Calculated properties

Crystal	Theory	Minimum distance across the interface d$_{min}$ [Å]	Dipole-induced potential shift at the interface [eV]
YB$_{6}$ (110) [Pm-3m]/CaO$_{2}$ (001) [I4/mmm]	r²SCAN+rVV10	1.29	1.12
Ti$_{2}$AlC (0001) [P6$_{3}$/mmc]/BN (0001) [P6$_{3}$/mmc]	r²SCAN+rVV10	2.19	1.81
Ti$_{5}$Si$_{4}$ (001) [P4$_{1}$2$_{1}$2]/RuSb$_{2}$ (101) [Pnnm]	r²SCAN+rVV10	2.37	-1.26
Ag (111) [Fm-3m]/AlNbO$_{4}$ (110) [C2/m]	r²SCAN+rVV10	2.41	0.03